Calculated properties

1. TaRuAs [F-43m], Si(As) center, under the most favorable growth conditions for the defect: r2SCAN with HSE06 band edges E_f(q = 0, EF = E_VBM) 1.28 eV, E_f(q = -1, EF = E_VBM) 1.29 eV
2. defect chalcopyrite ZnGa2Te4 [I-4], Ga on Zn's site, in the growth that favours it most: r2SCAN+rVV10 with HSE06 band edges E_f(q = +1, EF = E_VBM) -0.67 eV, E_f(q = 0, EF = E_VBM) 1.03 eV, E_f(q = -1, EF = E_VBM) 2.37 eV
3. Al17O21N3 [P1], S on N's site, site 1a at 0.48 0.24 0.51, in the growth that favours it most: r2SCAN with HSE06 band edges (remark: further charges may be stable) E_f(q = -1, EF = E_VBM) 8.71 eV
4. ordered BaSe0.8S0.2 [Immm], N(S) center, under the most favorable growth conditions for the defect: r2SCAN+rVV10 with HSE06 band edges E_f(q = +3, EF = E_VBM) 0.12 eV, E_f(q = +2, EF = E_VBM) -0.16 eV, E_f(q = 0, EF = E_VBM) 1.59 eV, E_f(q = -1, EF = E_VBM) 3.35 eV
5. 6H-SiC [P63mc], Al on Si's site, site 2a at 0 0 0, in the growth that favours it most: r2SCAN with HSE06 band edges (remark: further charges may be stable) E_f(q = -1, EF = E_VBM) 2.17 eV
6. Sc2S3 (scandium(III) sulfide) [Fddd], P(S) center, lattice site 32h, frac. coords 0.12 0.37 0.21, in the growth limit where the defect forms most readily: r2SCAN with HSE06 band edges (remark: further charges may be stable) E_f(q = +3, EF = E_VBM) -0.41 eV, E_f(q = +2, EF = E_VBM) 0.85 eV, E_f(q = +1, EF = E_VBM) 1.02 eV, E_f(q = 0, EF = E_VBM) 1.69 eV, E_f(q = -1, EF = E_VBM) 2.48 eV
7. Li3AlN2 (lithium aluminum nitride) [Ia-3], Tm(Li) center, under the most favorable growth conditions for the defect: r2SCAN with HSE06 band edges (remark: further charges may be stable) E_f(q = +2, EF = E_VBM) -1.42 eV
8. ZrF4 (zirconium tetrafluoride) [P2_1/c], Sb(Zr) center, under the most favorable growth conditions for the defect: r2SCAN with HSE06 band edges E_f(q = +1, EF = E_VBM) -3.16 eV, E_f(q = 0, EF = E_VBM) 1.49 eV, E_f(q = -1, EF = E_VBM) 5.60 eV
9. half-Heusler DyPtSb, Ge(Sb) center, under the most favorable growth conditions for the defect: r2SCAN with HSE06 band edges E_f(q = 0, EF = E_VBM) 0.49 eV, E_f(q = -1, EF = E_VBM) 0.51 eV
10. cubic Ag2O [Pn-3m], interstitial Cu, in equilibrium with the phases into which the crystal would decompose: r2SCAN with HSE06 band edges E_f(q = +1, EF = E_VBM) 1.21 eV, E_f(q = 0, EF = E_VBM) 2.20 eV
11. SrZnPF [P4/nmm], V(Sr) center, under the most favorable growth conditions for the defect: r2SCAN with HSE06 band edges E_f(q = 0, EF = E_VBM) 3.34 eV, E_f(q = -1, EF = E_VBM) 3.40 eV, E_f(q = -2, EF = E_VBM) 3.60 eV
12. MgScGaO4 [Imma], Ga(Sc) center, under the most favorable growth conditions for the defect: r2SCAN with HSE06 band edges E_f(q = 0, EF = E_VBM) -0.10 eV
13. Mg6ZrO8 [Fm-3m], Mg vacancy, in the growth that favours it most: r2SCAN with HSE06 band edges (remark: The perfect crystal gains by a distortion that a defect or a carrier set off in another calculation, so it is probably unstable at 0 K, and these numbers are for the undistorted form) E_f(q = -1, EF = E_VBM) 4.52 eV, E_f(q = -2, EF = E_VBM) 6.14 eV
14. BaCa5Te6 [C2/m], V(Te) center, Wyckoff site 8j, x = 0.24, y = 0.33, z = 0.74, optimal growth conditions for forming the defect: r2SCAN+rVV10 with HSE06 band edges (remark: further charges may be stable) E_f(q = +2, EF = E_VBM) -2.42 eV, E_f(q = +1, EF = E_VBM) -1.23 eV, E_f(q = 0, EF = E_VBM) 0.80 eV
15. BaZnP2O7 (barium zinc pyrophosphate) [P-1], V(Ba) center, under the most favorable growth conditions for the defect: r2SCAN with HSE06 band edges (remark: further charges may be stable) E_f(q = +1, EF = E_VBM) 3.95 eV, E_f(q = 0, EF = E_VBM) 4.29 eV, E_f(q = -1, EF = E_VBM) 4.79 eV, E_f(q = -2, EF = E_VBM) 6.80 eV
16. MgCdZn2Se4 [I-42m], Zn on Mg's site, in the growth that favours it most: r2SCAN+rVV10 with HSE06 band edges E_f(q = +2, EF = E_VBM) 0.73 eV, E_f(q = 0, EF = E_VBM) -0.06 eV